At the DFT-r2SCAN level, YSc2RhGa3Ge2 [Amm2, orthorhombic] shows a formation energy of -0.9 eV/atom.

At the r2SCAN+rVV10 level, RbLuMgTe3 [P21/m, monoclinic] shows a quadrupole coupling size (Lu) of 474 MHz, a highest NQR line (Lu) of 101 MHz, a field gradient Vzz (Mg) of -0.70 ×10²¹ V/m², a field gradient's asymmetry (Mg) of 0.61, a quadrupole coupling size (Mg) of 3.36 MHz and a highest NQR line (Mg) of 0.948 MHz.